Simulation summary

At the r²SCAN level, Sc5Mg4Al [P4/mmm] shows a reflectivity for light of wavelength 450 nm of 58 %, a reflectivity for light of wavelength 550 nm of 57 %, a reflectivity for light of wavelength 633 nm of 57 % and a reflectivity for light of wavelength 650 nm of 56 %.
At the r²SCAN level, Mn3Co4Ge [Im-3m] shows a highest magnetic moment on any atom of 3.10 μ_B, a μ_0M_s of 1.65 T, an abs((N_↑ − N_↓)/(N_↑ + N_↓)) at EF of 93 % and a lowest energy among non-FM spin configurations, referenced to FM of 80 meV per magnetic atom.
According to r²SCAN, Bi substituting for Se (site 4 of 4) in MgCd2SSe2 [Cm] (1 in 12) has a substitution energy E_sub of 3.39 eV.
According to r²SCAN+rVV10, a neutral Se vacancy defect (Vac_Se) in Sr4P2Se [Fd-3m] (Se-rich conditions) has a formation energy without structural relaxation of 4.45 eV and a change in net magnetisation of 0.0 μ_B.
According to r²SCAN+D3(BJ)-ATM, ZrS2Br2 [C2/m] has a volume of 26.6 Å3/atom.
At the r²SCAN+rVV10 level, GaSe2 [P-1] (at 300 K) shows a wavenumber below which vibrational modes carry 50% of the heat current of 43 cm-1 and a wavenumber below which vibrational modes carry 90% of the heat current of 102 cm-1.
According to r²SCAN+U, LiMn4O8 [P212121] has a ratio of bulk modulus to shear modulus of 1.78, a longitudinal speed of sound of 6.98 km/s, a transverse speed of sound of 3.95 km/s, an average speed of sound of 4.40 km/s, a Debye temperature TD of 598 K and a glass limit of κ_lat of 1.7 W/mK.
According to r²SCAN, Y2Ir2In [Immm] (remark: metallic, and in good metals electrons carry most of the heat) has a κe (Wiedemann–Franz, 300 K) of 14 W/mK, a ratio of bulk modulus to shear modulus of 3.06, a longitudinal speed of sound of 4.06 km/s, a transverse speed of sound of 1.94 km/s, an average speed of sound of 2.18 km/s, a Debye temperature TD of 234 K and a glass limit of κ_lat of 0.57 W/mK.
According to r²SCAN, Y3Rh9Sn3Ge2 [P-62m] has an Y-site Vzz of 2.12 ×10²¹ V/m², a (Vxx − Vyy)/Vzz at the Y site of 0.06, a Sn-site Vzz of 2.82 ×10²¹ V/m², a (Vxx − Vyy)/Vzz at the Sn site of 0.35, a Ge-site Vzz of -4.41 ×10²¹ V/m² and a (Vxx − Vyy)/Vzz at the Ge site of 0.00.
At the r²SCAN+rVV10 level, Zr2Ge2SbTe [P4mm] shows a mass of Mg taken up in step 1 relative to initial sample mass of 4.2 %.
At the r²SCAN with HSE06 band edges level, N on S's site in Ag2Ga2Se3S [C2] (in the growth that favours it most) shows a formation energy at the VBM for charge state +1 of 3.35 eV, a formation energy at the VBM for charge state 0 of 2.67 eV and a formation energy at the VBM for charge state -1 of 3.20 eV.
According to r²SCAN+U, ErCrTeO6 [P-31c] (600 K) has a median mean free path (MFP) of heat-conducting phonons of 27 nm, a median group velocity of heat-carrying phonons of 3.0 km/s and a median lifetime of heat-carrying phonons of 8.6 ps.
According to r²SCAN, ordered Hf0.5Ti1.5N [P-3m1] has a closest Ti–N contact distance of 2.09 Å and a closest Hf–N contact distance of 2.21 Å.
According to r²SCAN, Sc7Co8Sn7 [R3] has a calculated energy gap of 0.00 eV.
According to r²SCAN, Fe7Ge [I4/mmm] has a lightness in the CIE L*a*b* color space of 81, a redness (a*) of 0.00, a yellowness (b*) of 3 and a C* of 3.
According to HSE, post-perovskite CaIrO3 has a calculated smallest valence-to-conduction band separation at the same k-point of 0.72 eV.